HSE gives Li at the Ca position in monoclinic NaCaSiO₃(OH) (space group P2₁, no. 4) (remark: further charges may be stable) a transition level above valence band (0/-1) of 1.01 eV and a transition level below conduction band (0/-1) of 5.29 eV.
r²SCAN predicts that cubic Na₆O(SeO₄)₂ (space group Fm3̄m, no. 225) has a formation energy of -1.47 eV per atom.
r2SCAN+rVV10 predicts that orthorhombic RbAgMgSe₂ (space group Cmme, no. 67) has an energy above hull of 19 meV/atom, a cohesive energy of 3.32 eV/atom and a density of 4.47 g/cm³.
HSEsol predicts that triclinic NaBi₃S₅ (space group P1̄, no. 2) has an electronic permittivity of 9.52, a lowest optical vibration at Γ of 20 cm⁻¹ and a highest vibration at Γ, with the longitudinal shift of 284 cm⁻¹.